Calculated properties

Ba1 La1 Mg2 Sn2 [P-3m1] / r²SCAN / 5s orbital population per Sn atom (occupied states) 1.6 / tin 5s band centre (filled states only, Fermi level at zero) -7.60 eV / 5p orbital population per Sn atom (occupied states) 3.9 / tin 5p band centre (filled states only, Fermi level at zero) -2.15 eV